Computed values

## Ta3Nb13 (space group Amm2)
DFT-r2SCAN results
energy above hull: 0.0 meV/atom
cohesive energy: 6.72 eV/atom
states at Fermi level: 1.35 per eV per atom
unenhanced Sommerfeld coefficient: 50.9 mJ/(mol K²)
density: 10.08 g/cm³
formation energy with spin-orbit coupling: -0.004 eV/atom

## Rh2TiSi (space group I4/mmm)
DFT-r2SCAN results
energy above hull: 18 meV/atom
cohesive energy: 6.01 eV/atom
states at Fermi level: 0.29 per eV per atom
unenhanced Sommerfeld coefficient: 2.76 mJ/(mol K²)
density: 8.61 g/cm³

## B$_{3}$F$_{12}$Sr (space group P6$_{3}$/m)
DFT-r2SCAN results
energy above hull: 53 meV/atom
cohesive energy: 5.02 eV/atom
states at Fermi level: 0.71 per eV per atom
unenhanced Sommerfeld coefficient: 26.7 mJ/(mol K²)
density: 2.62 g/cm³

## Ga$_{4}$Hf$_{2}$Ta$_{3}$ (space group P2$_{1}$/c)
DFT-r2SCAN results
energy above hull: 0.0 meV/atom
cohesive energy: 5.80 eV/atom
states at Fermi level: 0.48 per eV per atom
unenhanced Sommerfeld coefficient: 10.26 mJ/(mol K²)
density: 12.52 g/cm³
formation energy with spin-orbit coupling: -0.476 eV/atom

## Au$_{4}$Ba$_{2}$In$_{3}$Mg (space group P$\bar{4}$m2)
DFT-r2SCAN results
energy above hull: 31 meV/atom
cohesive energy: 3.31 eV/atom
states at Fermi level: 0.67 per eV per atom
unenhanced Sommerfeld coefficient: 15.9 mJ/(mol K²)
density: 9.07 g/cm³
formation energy with spin-orbit coupling: -0.652 eV/atom

## Gd$_{5}$Pt$_{3}$ (space group P6$_{3}$/mcm)
DFT-r2SCAN results
energy above hull: 38 meV/atom
cohesive energy: 5.62 eV/atom
states at Fermi level: 0.78 per eV per atom
unenhanced Sommerfeld coefficient: 14.80 mJ/(mol K²)
density: 11.46 g/cm³
formation energy with spin-orbit coupling: -0.963 eV/atom

## GeScSr (space group P4/nmm)
DFT-r2SCAN results
energy above hull: 36 meV/atom
cohesive energy: 3.95 eV/atom
states at Fermi level: 0.12 per eV per atom
unenhanced Sommerfeld coefficient: 0.87 mJ/(mol K²)
density: 4.13 g/cm³

## AsCu$_{2}$O$_{5}$ (space group Pnnm)
DFT-r2SCAN results
energy above hull: 43 meV/atom
cohesive energy: 4.04 eV/atom
states at Fermi level: 0.33 per eV per atom
unenhanced Sommerfeld coefficient: 6.24 mJ/(mol K²)
density: 4.59 g/cm³

## Ir$_{5}$Ti$_{6}$V (space group Cmmm)
DFT-r2SCAN results
energy above hull: 13 meV/atom
cohesive energy: 6.56 eV/atom
states at Fermi level: 0.45 per eV per atom
unenhanced Sommerfeld coefficient: 12.6 mJ/(mol K²)
density: 12.2 g/cm³
formation energy with spin-orbit coupling: -0.862 eV/atom

## FePt$_{2}$ (space group Cmcm)
DFT-r2SCAN results
energy above hull: 36 meV/atom
cohesive energy: 5.62 eV/atom
states at Fermi level: 0.53 per eV per atom
unenhanced Sommerfeld coefficient: 3.72 mJ/(mol K²)
density: 17.01 g/cm³
formation energy with spin-orbit coupling: -0.258 eV/atom

## Ca$_{5}$Ga$_{2}$Sn (space group I4/mcm)
DFT-r2SCAN results
energy above hull: 1 meV/atom
cohesive energy: 2.99 eV/atom
states at Fermi level: 0.53 per eV per atom
unenhanced Sommerfeld coefficient: 10.00 mJ/(mol K²)
density: 3.18 g/cm³
formation energy with spin-orbit coupling: -0.576 eV/atom

## AsLa$_{6}$P$_{5}$ (space group C2/m)
r²SCAN+rVV10 results
energy above hull: 2 meV/atom
cohesive energy: 5.67 eV/atom
states at Fermi level: 0.015 per eV per atom
unenhanced Sommerfeld coefficient: 0.5 mJ/(mol K²)
density: 5.26 g/cm³

## Eu2FeSbO6 (space group C2/m)
r²SCAN+U results
energy above hull: 24 meV/atom
states at Fermi level: 0.97 per eV per atom
unenhanced Sommerfeld coefficient: 22.8 mJ/(mol K²)
density: 7.59 g/cm³
formation energy with spin-orbit coupling: -2.507 eV/atom

## GeLa$_{2}$Zn$_{2}$ (space group C2/m)
DFT-r2SCAN results
energy above hull: 74 meV/atom
cohesive energy: 3.52 eV/atom
states at Fermi level: 0.65 per eV per atom
unenhanced Sommerfeld coefficient: 7.70 mJ/(mol K²)
density: 6.32 g/cm³

## Y2Ni15Cu2 (space group R-3m)
DFT-r2SCAN results
energy above hull: 17 meV/atom
cohesive energy: 4.68 eV/atom
states at Fermi level: 1.05 per eV per atom
unenhanced Sommerfeld coefficient: 47.3 mJ/(mol K²)
density: 8.40 g/cm³

## TaTiZn (space group Cmme)
DFT-r2SCAN results
energy above hull: 121 meV/atom
cohesive energy: 4.76 eV/atom
states at Fermi level: 0.85 per eV per atom
unenhanced Sommerfeld coefficient: 5.97 mJ/(mol K²)
density: 9.88 g/cm³
formation energy with spin-orbit coupling: -0.058 eV/atom